Simulation summary

crystal  symmetry  system  method  remark  result
HfZrSeS$_{5}$  Pm  -  DFT-HSE06  -  calculated band-gap energy 1.1 eV
CoTeSeBr2  Pm  -  r2SCAN+rVV10  -  formation energy -0.3 eV atom⁻¹
KMg4As3  R-3m  -  r2SCAN+rVV10  -  calculated band-gap energy 1.4 eV
SnGeSi  P3m1  Al on the Sn site (next to 4 Ge), on 1 of 8 sublattice sites  DFT-PBEsol  doubtful  energy of substitution -0.1 eV
CsAlGe3O8  P42/m  -  r2SCAN+rVV10  -  shear modulus 97 GPa; Young modulus 246 GPa
YInTe$_{2}$Cl$_{2}$  -  sheet, in-plane strain: +2.4%, biaxial  GLLB-SC  -  m$_{h}$* (harmonic average over directions) 0.808 mₑ
W$_{2}$Sb$_{3}$O$_{9}$(BO$_{3}$)  P1  -  DFT-r2SCAN  -  formation energy -1.9 eV atom⁻¹
CsVO$_{2}$(SeO$_{3}$)  P2$_{1}$  -  r2SCAN, of the electrons alone, at long wavelengths  -  RI 1.765; refractive index anisotropy (Δn) 0.061
K2MnO2  I4/mmm  -  r2SCAN+U  -  calculated band-gap energy 1.2 eV
AuAg$_{2}$Sb  P$\bar{3}$m1  -  PET-MAD-S 1.6 (machine-learned potential)  -  polycrystalline shear modulus in the Voigt-Reuss-Hill approximation 9.20 GPa; E$_{VRH}$ 26.64 GPa; single-crystal elastic constant C11 94.96 GPa; single-crystal elastic constant C12 80.90 GPa; single-crystal elastic constant C13 73.72 GPa; single-crystal elastic constant C33 118.5 GPa
CoO$_{2}$  Pa$\bar{3}$  double counting: following, kelvin: 600  PBEsol+DMFT at 600 K, paramagnetic  -  DMFT band gap in the paramagnetic phase 4.1 eV; largest long-lived local moment along one axis in paramagnetic DMFT 2.9 μ_B; max. local √⟨m_z²⟩ (DMFT) 2.90 μ_B
LaAsS  Pnma  -  DFT-HSE06  -  volume per atom 24 Å^3/atom